Q: What does HSE give for Na2Te2AsPO10 (space group P1)?
A: The volume of the unit cell is 230.0 Å³ and the number of atoms in the cell is 16.

Q: What does GAM give for InAlAsSb (space group P3m1)?
A: The volume of the unit cell (4 atoms) is 123.6 Å³.

Q: What does GGA-PBEsol give for cesium tribromide (CsBr<sub>3</sub>) (space group R-3m)?
A: The volume of the unit cell (hexagonal axes, Z = 3) is 434.5 Å³ and the volume per atom is 36.21 Å³.

Q: What does r²SCAN+SOC give for BaSrAu<sub>3</sub>Al<sub>4</sub>As (space group Pmm2)?
A: The volume of the unit cell is 218.8 Å³ and the number of atoms in the cell is 10.

Q: What does GGA-PBE give for tetragonal perovskite strontium stannate?
A: The volume of the unit cell (Z = 4) is 274.9 Å³.

Q: What does GGA-PBE give for Li<sub>4</sub>Y<sub>3</sub>GaSe<sub>8</sub> (space group R3m)?
A: The volume of the unit cell (hexagonal axes) is 1364 Å³, the number of formula units Z is 3 and the volume per atom is 28.42 Å³.

Q: What does LDA give for 3R graphite (carbon)?
A: The volume of the unit cell (hexagonal axes) is 51.77 Å³ and the number of atoms in the cell is 6.

Task: estimate the MACE-MPA-0 (machine-learned potential) result for TiVNi2Ge4 (space group I4/mmm).
Answer: volume of the unit cell 219.8 Å³, number of formula units Z 2 and volume per atom 13.74 Å³

Task: estimate the WC result for BaMg<sub>2</sub>P<sub>2</sub>O<sub>8</sub> (space group P-3).
Answer: volume of the unit cell (13 atoms) 197.9 Å³

Q: What does r²SCAN+U give for Ba<sub>12</sub>Cr<sub>10</sub>O<sub>25</sub>(BO<sub>3</sub>)<sub>2</sub> (space group P-6m2)?
A: The volume of the unit cell is 801.4 Å³ and the number of atoms in the cell is 55.

Q: What does rigid-ion Morse (force field) give for BaSrZr<sub>2</sub>O<sub>6</sub> (space group R3m) (remark: doubtful)?
A: The volume of the unit cell (hexagonal axes) is 437.6 Å³, the number of atoms in the cell is 30 and the volume per atom is 14.59 Å³.

Q: What does r²SCAN give for Sc<sub>2</sub>TiAs<sub>3</sub> (space group P-3m1)?
A: The volume of the unit cell (Z = 1) is 116.2 Å³ and the volume per atom is 19.37 Å³.

Q: What does SevenNet-0 (machine-learned potential) give for cubic perovskite cadmium titanate?
A: The volume of the unit cell is 58.60 Å³ and the number of atoms in the cell is 5.

Q: What does PET-OMAD-S (machine-learned potential) give for Y<sub>2</sub>ZrN<sub>3</sub> (space group P-3m1)?
A: The volume of the unit cell is 79.71 Å³ and the number of formula units Z is 1.

Task: estimate the r²SCAN+rVV10 result for bismuth arsenide (BiAs) (space group Pnma).
Answer: volume of the unit cell (Z = 4) 227.3 Å³

Q: What does HSE give for TiNb<sub>2</sub>Si<sub>2</sub>C<sub>5</sub> (space group R3m)?
A: The volume of the unit cell (hexagonal axes) is 370.5 Å³ and the number of formula units Z is 3.

Q: What does r²SCAN+U+rVV10 give for PbTiO2 (space group P4/mmm)?
A: The volume of the unit cell (Z = 1) is 61.12 Å³.

Q: What does GGA-PBEsol give for Ag<sub>2</sub>HgGeTeSSe<sub>2</sub> (space group P1)?
A: The volume of the unit cell is 208.7 Å³ and the number of formula units Z is 1.

Task: estimate the r²SCAN result for BaSrMg (space group Imma).
Answer: volume of the unit cell (Z = 4) 575.5 Å³ and volume per atom 47.96 Å³

Q: What does GGA-PBEsol give for ordered LiMg<sub>0.5</sub>Cd<sub>0.5</sub> (space group Fm-3m)?
A: The volume of the unit cell is 281.5 Å³ and the number of atoms in the cell is 16.

Task: estimate the HSE12 result for AuPd<sub>2</sub>CuSn<sub>2</sub> (space group P3m1).
Answer: volume of the unit cell (Z = 1) 101.7 Å³

Q: What does MACE-MPA-0 (machine-learned potential) give for Lu<sub>2</sub>VNiO<sub>6</sub> (space group R-3)?
A: The volume of the unit cell (hexagonal axes) is 348.7 Å³ and the number of atoms in the cell is 30.

Task: estimate the SevenNet-0 (machine-learned potential) result for ikunolite (Bi<sub>4</sub>S<sub>3</sub>) (remark: doubtful: it relaxed to a cell whose proportions differ from the given one's by over 8%).
Answer: volume of the unit cell (hexagonal axes) 634.2 Å³, number of formula units Z 3 and volume per atom 30.20 Å³

Q: What does GGA-PBEsol give for Cu<sub>3</sub>Bi (space group Pmmn)?
A: The volume of the unit cell (Z = 2) is 125.6 Å³.

Task: estimate the LAK result for TaRuAs (space group F-43m).
Answer: volume of the unit cell 215.5 Å³, number of atoms in the cell 12 and volume per atom 17.96 Å³

Q: What does HSE give for Ge<sub>3</sub>Si<sub>3</sub>C<sub>2</sub> (space group R3m)?
A: The volume of the unit cell (hexagonal axes) is 379.5 Å³, the number of formula units Z is 3 and the volume per atom is 15.81 Å³.

Q: What does r²SCAN+rVV10 give for YWB<sub>4</sub> (space group Cmmm)?
A: The volume of the unit cell is 253.4 Å³, the number of formula units Z is 4 and the volume per atom is 10.56 Å³.

Q: What does r²SCAN+rVV10 give for CoZn4 (space group P213)?
A: The volume of the unit cell is 258.0 Å³, the number of atoms in the cell is 20 and the volume per atom is 12.90 Å³.

Q: What does r²SCAN give for Sn<sub>8</sub>Si<sub>7</sub>C (space group R3m)?
A: The volume of the unit cell (hexagonal axes) is 1239 Å³ and the number of formula units Z is 3.

Q: What does r²SCAN+rVV10 give for Rb<sub>4</sub>AuHBr<sub>2</sub> (space group P2/m)?
A: The volume of the unit cell (Z = 1) is 300.1 Å³.

Task: estimate the r²SCAN result for ScPtCu<sub>4</sub> (space group F-43m).
Answer: volume of the unit cell (Z = 4) 319.7 Å³

Q: What does GGA-PBEsol give for Fe<sub>4</sub>Ni<sub>3</sub> (space group I4/mmm)?
A: The volume of the unit cell is 154.4 Å³ and the number of formula units Z is 2.